HSE03 predicts that IrBaSiO<sub>6</sub> in P312, trigonal (uniaxial strain ε = +1% along [11-20]) has a maximum site-projected spin moment of 1.351 Bohr magnetons, a strain-induced change in total energy of 0.735 meV atom⁻¹ and a uniaxial stress σ (positive in tension) of 1.724 GPa. r2SCAN predicts that H<sub>8</sub>Co<sub>3</sub>P<sub>2</sub>O<sub>12</sub> in P2<sub>1</sub>/c, monoclinic has a maximum site-projected spin moment of 2.656 Bohr magnetons. PBEsol gives Gd<sub>2</sub>O<sub>3</sub> in C2/m, monoclinic (at the lattice parameters of In<sub>2</sub>O<sub>3</sub>) a maximum site-projected spin moment of 6.803 Bohr magnetons. r2SCAN predicts that BaCaRuInO6 in F-43m (remark: not the ground state) has a maximum site-projected spin moment of 1.766 Bohr magnetons. HSEsol predicts that TiUCsTe<sub>5</sub> in Pmma, orthorhombic (under biaxial strain of +2.4% in the (001) plane) has a maximum site-projected spin moment of 2.176 Bohr magnetons. BLYP predicts that Ti3MoRu3Co in P4mm (remark: doubtful: the run may have ended in a false, metastable or unconverged electronic or spin state) has a maximum site-projected spin moment of 0.000 Bohr magnetons. PBEsol predicts that Na3PuO4 in Fmmm has a maximum site-projected spin moment of 2.618 Bohr magnetons. PBEsol+U gives SnMnF<sub>6</sub> in P-1, triclinic a maximum site-projected spin moment of 4.642 Bohr magnetons. HSE06 gives TlFe<sub>2</sub>Se<sub>2</sub> in I4/mmm, tetragonal a maximum site-projected spin moment of 3.186 Bohr magnetons. r2SCAN predicts that a (11-20)-oriented surface of Rh<sub>2</sub>SrO<sub>6</sub> in P-31m, trigonal (5.2 Å thin film) has a maximum site-projected spin moment of 0.000 Bohr magnetons. HSE06 gives SrPb3V2O8 in Amm2 a maximum site-projected spin moment of 0.960 Bohr magnetons. HISS gives a Mn-for-Fe substitution in Pt<sub>4</sub>Co<sub>3</sub>Fe<sub>2</sub> in C2/m, monoclinic (Mn doping level: 25%) a maximum site-projected spin moment of 4.176 Bohr magnetons.